Crystal, Symmetry, Theory, Result
SnSi₃Ge₂N₈, "Pm, #6", PET-OMat-S+D3(BJ) (machine-learned potential), unit cell volume 167.2 Å³; number of atoms in the cell 14; volume per atom 11.94 Å³
Nb, -, DFT (LDA), conventional cell volume 34.46 Å³; number of atoms in the cell 2; volume per atom 17.23 Å³
KHf₂Au₃Ga₃, "P6̄m2, #187", DFT-r2SCAN, conventional cell volume 191.0 Å³; number of atoms in the cell 9; volume per atom 21.22 Å³
Ga₄P₂AsSb, "I4̄, #82", rSCAN, unit-cell volume 367.4 Å³; number of formula units Z 2
TiNbN₂, "I4₁/amd, #141", DFT-PBEsol, volume of the conventional unit cell 158.9 Å³; number of atoms in the cell 16
SrCr₂F₆, "P3̄1m, #162", DFT-r2SCAN, unit-cell volume (Z = 1) 134.1 Å³; volume per atom 14.90 Å³
YAlO3, R-3c, DFT-HSE06, "volume of the unit cell (hexagonal axes, 30 atoms) 301.5 Å³"
Pd₃Zn, "P6̄m2, #187", DFT-HSE06, volume of the conventional unit cell 59.00 Å³; number of formula units Z 1; volume per atom 14.75 Å³
Cd₂Zn₃Se₂Te₃, "Cm, #8", SevenNet-l3i5 (machine-learned potential), volume of the unit cell 591.8 Å³; number of formula units Z 2; volume per atom 29.59 Å³
K₂Ag, "P6/mmm, #191", DFT-r2SCAN, cell volume V (3 atoms) 113.7 Å³
YZrP₂, "R3̄m, #166", DFT-r2SCAN, unit cell volume (hexagonal axes) 245.2 Å³; number of atoms in the cell 12
hcp Co, -, DFT-PBE, cell volume 21.57 Å³; number of atoms in the cell 2; volume per atom 10.79 Å³